DFT results

LiCe3S6 in Cmc21 / DFT-r2SCAN / net moment 0.00 μB/formula unit
Ti$_{3}$O$_{2}$N$_{2}$ in R-3m, no. 166 / DFT-r2SCAN / net moment 0.00 μB/formula unit
PbHgF3 in C2/m / DFT-HSE06 / net moment 0.00 μB/formula unit
Am$_{2}$KBr$_{6}$ in P-31m, no. 162 / r2SCAN+rVV10 / net moment 13.00 μB/formula unit
Ga$_{2}$Sr$_{2}$O$_{5}$ in Pbca, no. 61 / DFT-r2SCAN / net moment 0.00 μB/formula unit
Li$_{3}$As$_{4}$O$_{12}$ in P-1, no. 2 / r2SCAN+rVV10 (remark: the magnetic order is undecided) / net moment 1.00 μB/formula unit
Y2Ge2SCl in P4/nmm / DFT-r2SCAN / net moment 0.00 μB/formula unit
AuNdSb$_{2}$ in P4/nmm, no. 129 / r2SCAN+rVV10 (remark: 4f moments left out) / net moment 0.00 μB/formula unit
RbEuCl3 in Pm-3m / r2SCAN+rVV10 / net moment 7.0 μB/formula unit
FeHfS$_{2}$ in P-31m, no. 162 / optPBE-vdW (remark: not the ground state) / net moment 2.23 μB/formula unit
WAl$_{6}$La$_{4}$Sr$_{4}$SiO$_{24}$ in Cmmm, no. 65 / DFT-r2SCAN / net moment 0.00 μB/formula unit
CsCl-type CoHf / DFT-PBEsol (remark: not the ground state; doubtful) / net moment 0.73 μB/formula unit
CoMn$_{3}$Cs$_{2}$F$_{12}$ in R-3m, no. 166 / DFT-r2SCAN (remark: another spin order may be lower) / net moment 10.01 μB/formula unit
Pt$_{3}$CoSr$_{2}$Si$_{4}$ in P-4m2, no. 115 / AM05 (remark: another spin order may be lower) / net moment 0.79 μB/formula unit
Pd$_{4}$MnLa$_{2}$Ge$_{3}$ in P-4m2, no. 115 / DFT-r2SCAN / net moment 0.00 μB/formula unit
Ga$_{2}$IrCr in Fm-3m, no. 225 / DFT-r2SCAN / net moment 3.28 μB/formula unit
CdGaSbS in Pmn21 / r2SCAN+rVV10 / net moment 0.00 μB/formula unit
NiAlO$_{3}$ in R3c, no. 161 / DFT-PBEsol (remark: another spin order may be lower) / net moment 1.00 μB/formula unit
CoMg$_{2}$Se$_{3}$ in Imm2, no. 44 / r2SCAN+U / net moment 0.00 μB/formula unit
Ga$_{2}$Sr$_{3}$O$_{6}$ in I4/mmm, no. 139 / r2SCAN0 / net moment 0.00 μB/formula unit
Al$_{5}$C$_{3}$N in P6$_{3}$/mmc, no. 194 / DFT-r2SCAN / net moment 0.00 μB/formula unit
Sn$_{3}$AuBa in I4mm, no. 107 / DFT-PBE / net moment 0.00 μB/formula unit
FeRu3 in P63/mmc / DFT-r2SCAN / net moment 0.99 μB/formula unit
ScY$_{3}$O$_{6}$ in Ia-3, no. 206 / DFT-r2SCAN / net moment 0.00 μB/formula unit
titanium(II) chloride in Fm-3m, no. 225 / WC (remark: another spin order may be lower) / net moment 2.00 μB/formula unit
Ti2FeRh in Fm-3m / DFT-r2SCAN / net moment 0.83 μB/formula unit
VSTe in P3m1 / DFT (LDA) (remark: other calculations of this phase find no net moment) / net moment 0.87 μB/formula unit
Sc$_{2}$La$_{2}$Si$_{2}$O in I4/mmm, no. 139 / DFT-PBEsol / net moment 1.17 μB/formula unit
Sr2CoReO6 in I4/m / DFT-PBE / net moment 0.00 μB/formula unit
PtHfTe4 in Pmn21 / r2SCAN+D4 / net moment 0.00 μB/formula unit
CoRuTa4 in P4/mmm / DFT-r2SCAN (remark: another spin order may be lower) / net moment 1.17 μB/formula unit
Zn$_{10}$Ir$_{3}$Eu$_{2}$ in P4/mbm, no. 127 / PBE+U (remark: another spin order may be lower) / net moment 14.35 μB/formula unit